DFT results

Within r2SCAN meta-GGA, Pd7InSb2 [I4/mmm] (remark: metallic, and in good metals electrons carry most of the heat) is found to have a bulk over shear modulus of 3.35, a longitudinal sound speed of 4.40 km/s, a transverse sound speed of 2.03 km/s, a mean sound speed of 2.29 km/s, a Debye temperature of 261 K and a minimum lattice thermal conductivity of 0.69 W/(m K).

Within r2SCAN meta-GGA, zirconium [P6_3/mmc, #194] (remark: metallic, and in good metals electrons carry most of the heat) is found to have a bulk over shear modulus of 3.22, a longitudinal sound speed of 4.44 km/s, a transverse sound speed of 2.08 km/s, a mean sound speed of 2.34 km/s, a Debye temperature of 243 K and a minimum lattice thermal conductivity of 0.58 W/(m K). Experimentally, Zr (hexagonal, P63/mmc) has a longitudinal speed of sound of 4650 m/s (298 K) and a transverse speed of sound of 2.25 km/s (298 K). Experimentally, Zr (phase not stated) has a Debye temperature of 290 K (5 K, calorimetric).